Simulation summary

## Zr$_{5}$IrZn$_{4}$ (P4/mmm)
DFT (r2SCAN) results
electrons per atom (filled shells, Zr 4d): 3.4
band centre from the Fermi level (filled shells, Zr 4d): -2.14 eV
electrons per atom (filled shells, Ir 5d): 8.0
band centre from the Fermi level (filled shells, Ir 5d): -3.44 eV
electrons per atom (filled shells, Zn 3d): 9.9
band centre from the Fermi level (filled shells, Zn 3d): -7.45 eV

## Ni2In-type SrF$_{2}$ (P6$_{3}$/mmc), CB electrons
HSE06 + SOC results
Seebeck coefficient at 900 K (doping 1e+18 per cm³): -552 μV/K
Seebeck coefficient at 900 K (doping 1e+19 per cm³): -355 μV/K
Seebeck coefficient at 900 K (doping 1e+20 per cm³): -171 μV/K

## parakeldyshite (Na$_{2}$ZrSi$_{2}$O$_{7}$) (P-1)
DFT (r2SCAN) results
vibrational free energy (50 K): 79 meV/atom
vibrational free energy (100 K): 78 meV/atom
vibrational free energy (200 K): 69 meV/atom
vibrational free energy (298 K): 54 meV/atom
vibrational free energy (600 K): -27 meV/atom
vibrational free energy (1000 K): -188 meV/atom

## RhGeF6 (P-1)
DFT (r2SCAN) results
electron mass (along c): 2.4 m_e
electron mass (at 3° from a): 5.2 m_e
electron mass (at 3° from the normal to the ac plane): 18 m_e

## Ni3AgSn2Sb (Cm), -3% biaxial strain in the (100) plane
r²SCAN+rVV10 results
density of states within about 0.2 eV of the Fermi level: 0.440 states/eV per atom
energy relative to the unstrained cell: 15.94 meV/atom
mean in-plane stress, positive in tension: -4.816 GPa

## beta-pyrochlore KOs$_{2}$O$_{6}$
DFT (r2SCAN) results
interband ε2 (3 eV): 4.7
interband ε2 (5 eV): 2.7

## GaAl$_{3}$PAs$_{3}$ (Pmm2)
r²SCAN-L results
volume: 22.2 Å³/atom

## SnNi$_{3}$Au$_{3}$In$_{3}$ (P3m1)
SevenNet-l3i5 (machine-learned potential) results
lowest optical phonon at the zone centre (negative if imaginary): 14.28 cm⁻¹

## Mg$_{3}$Ta$_{2}$O$_{8}$ (C2/c)
r²SCAN shifted to the HSE06 gap results
onset of direct absorption at 1 per μm: 6.31 eV
calculated onset above band gap: 0.05 eV
onset of direct absorption at 10 per μm: 6.43 eV
direct absorption at 589 nm: 0.00 per μm
efficiency of an ideal solar cell 0.5 μm thick by direct absorption: 0.0 %

## MgHg$_{6}$Te$_{7}$ (R3m), +1.6% uniaxial strain along [0001]
PET-MAD-S 1.6+D3(BJ) (machine-learned potential) results
energy relative to the unstrained cell: 1.441 meV/atom
uniaxial stress, positive in tension: 0.809 GPa

## Fr$_{3}$Hg$_{2}$F$_{7}$ (I4/mmm)
DFT (r2SCAN) results
electron mass (in the ab plane): 0.44 m_e
electron mass (along c): 0.58 m_e

## Sr$_{3}$GeTe$_{4}$ (Pmn2$_{1}$)
r²SCAN+rVV10 results
bulk over shear modulus: 1.82
longitudinal sound speed: 3.45 km/s
transverse sound speed: 1.94 km/s
mean sound speed: 2.16 km/s
Debye temperature: 195 K
minimum lattice thermal conductivity: 0.38 W/(m K)

## Hg3Se2Cl2 (I213)
DFT (PBEsol) results
remark: without LO-TO splitting
top optical phonon: 219 cm-1

## PrBi$_{2}$O$_{4}$I (P4/mmm)
DFT (r2SCAN) results
remark: 4f levels left out
gap slope with pressure: 93.1 meV/GPa
calculated gap slope with log volume: -5.73 eV
hydrostatic bulk modulus: 61.6 GPa

## CaTa$_{2}$O(P$_{4}$O$_{13}$)(P$_{2}$O$_{7}$) (C2/m), V$_{Ca}$, in the growth that favours it most
r²SCAN with HSE06 band edges results
remark: further charges may be stable
formation energy with Fermi level at valence band top (charge +4): 0.39 eV
formation energy with Fermi level at valence band top (charge +3): 0.54 eV
formation energy with Fermi level at valence band top (charge +1): 3.20 eV
formation energy with Fermi level at valence band top (charge 0): 4.68 eV
formation energy with Fermi level at valence band top (charge -1): 5.79 eV
formation energy with Fermi level at valence band top (charge -2): 8.52 eV

## AgCd$_{2}$BO$_{4}$ (I-42m)
DFT (r2SCAN) results
calculated smallest direct gap: 1.049 eV

## BaSrBe$_{4}$N$_{4}$ (P4/mbm)
r²SCAN+rVV10 results
volume: 12.5 Å³/atom

## Ag2B2SeS3 (C2), B vacancy
r²SCAN with HSE06 band edges results
unpaired electrons (charge +1): 0.00
unpaired electrons (charge 0): 1
unpaired electrons (charge -1): 0.00
unpaired electrons (charge -3): 0.00

## Rb3AcF7 (Cm)
hybrid DFT (HSE06) results
calculated band gap: 0.20 eV

## SrPd$_{2}$P$_{4}$ (I4/mmm)
DFT (r2SCAN) results
lowest optical phonon at the zone centre (negative if imaginary): 69.13 cm⁻¹

## CaY2P (R-3m)
TPSS results
energy of formation: -0.80 eV/atom

## Sc$_{3}$TaO$_{7}$ (C222$_{1}$), CB electrons
HSE06 + SOC results
Seebeck coefficient at 900 K (doping 1e+18 per cm³): -782 μV/K
Seebeck coefficient at 900 K (doping 1e+19 per cm³): -584 μV/K
Seebeck coefficient at 900 K (doping 1e+20 per cm³): -387 μV/K
Seebeck coefficient at 900 K (doping 1e+21 per cm³): -195 μV/K

## amorphous Si–B–Al–Ge–O (10.6 at.% Si, 9.9 at.% B, 9.1 at.% Al, 6.9 at.% Ge and 63.5 at.% O)
r²SCAN with HSE06's shift results
remark: a learned potential made the glass
calculated Tauc gap: 5.288 eV
refractive index at 633 nm: 1.561

## wurtzite-stannite Cu2ZnGeS4, conduction-band electrons
HSE06 + SOC results
highest power factor over relaxation time (with a coefficient of at least 100 microvolt per K, 300 K): 1.9 ×10¹⁰ W/(m K² s)
highest power factor over relaxation time (with a coefficient of at least 100 microvolt per K, 600 K): 19 ×10¹⁰ W/(m K² s)

## Ag(PF$_{6}$)$_{2}$ (P-1)
r²SCAN+rVV10 results
shear modulus: 10.3 GPa
Young's modulus: 27.0 GPa
Poisson ratio: 0.31
density: 3.73 g/cm³
hydrostatic bulk modulus: 22.7 GPa
universal anisotropy index: 1.8

## Ca$_{2}$BiGaO$_{6}$ (P2$_{1}$/c)
DFT (r2SCAN) results
r2SCAN gap without the coupling: 1.91 eV

## InGaAl5Sb7 (R3m)
DFT-LDA results
remark: doubtful: the gap is so narrow that the bands may be inverted
mean electron mass: 0.05 m_e

## Mn3FeS4 (P-43m)
DFT (r2SCAN) results
other spins edge below the valence band top: 0.77 eV
other spins edge above the conduction band bottom: 0.83 eV

## Pd$_{3}$CuAg (P-1)
DFT (r2SCAN) results
mean Bader basin volume (Pd): 15.7 Å³
mean Bader basin volume (Cu): 11.6 Å³
mean Bader basin volume (Ag): 15.1 Å³

## BaMgPtGe2 (I-4m2)
DFT (r2SCAN) results
permittivity at 633 nm (ε1): 4.9
permittivity at 633 nm (ε2): 16

## VRuPdSi3 (Pmm2)
r²SCAN+rVV10 results
energy of formation: -0.30 eV/atom

## SrAg$_{2}$Al (Pnma)
DFT (r2SCAN) results
nearest neighbours (Ag–Al): 2.69 Å
nearest neighbours (Sr–Ag): 3.20 Å